| Formula | Space group | Theory | Result |
|---|---|---|---|
| rhombohedral TiW2Nb3C3 | R3 | HSE06 hybrid DFT | unit cell volume (hexagonal axes) 353.5 Å³; number of atoms in the cell 27; volume per atom 13.09 Å³ |
| rhombohedral HgGa4Sb4Te | R3m | r²SCAN+rVV10 | unit cell volume (hexagonal axes) 886.5 Å³; number of formula units Z 3 |
| BiCuS2 | Pnma | r²SCAN+rVV10 | unit cell volume 345.3 Å³; number of atoms in the cell 16 |
| cubic ordered Cs0.5K0.5MgF3 | Fm-3m | r2SCAN meta-GGA | unit cell volume (40 atoms) 551.6 Å³; volume per atom 13.79 Å³ |